DFT results

| Compound | Space group | Functional | Largest absolute integrated magnetization in any Fe atomic sphere [Bohr magnetons] | Largest absolute integrated magnetization in any O atomic sphere [Bohr magnetons] |
|---|---|---|---|---|
| La4FeO8 | Cmmm | HSE06 | 3.11 | 0.11 |